With DFT-r2SCAN, we obtain for Al2Zn2AgCu2 (C2/m, no. 12) an electric field gradient V_zz at Cu of -1.18 ×10²¹ V/m², a η of the EFG at Cu of 0.81, a magnitude of e²qQ/h at the Cu site of 6.30 MHz, a Cu NQR frequency ν_NQR (highest line) of 3.47 MHz, an electric field gradient V_zz at Ag of 2.26 ×10²¹ V/m² and a η of the EFG at Ag of 1.

With DFT-r2SCAN, we obtain for GaCu2Ti3 (P4/mmm, no. 123) an unscreened free-carrier plasma energy ħω_p of 4.28 eV, a smallest eigenvalue of the unscreened plasma frequency tensor of 2.62 eV, an energy of the lowest-lying plasmon of 14.89 eV, a solar energy absorption of an opaque layer of 43 %, a T_vis of a 10 nm film of 26 % and an energy width ΔE of the hyperbolic window of 0.00 eV.